Computed values

formula	symmetry	theory	result
orthorhombic CaNi2Si	Pmmn, no. 59	PBE	cell volume 137.6 Å³; number of formula units Z 2; volume per atom 17.20 Å³
hexagonal HgP2	P63/mmc, no. 194	rev-vdW-DF2	unit cell volume (Z = 2) 136.4 Å³; volume per atom 22.73 Å³
hexagonal Os6GaB3	P-6m2, no. 187	r2SCAN	cell volume V 118.4 Å³; number of formula units Z 1
monoclinic Y2TaNbO8	P2, no. 3	PBEsol	conventional cell volume 144.6 Å³; number of formula units Z 1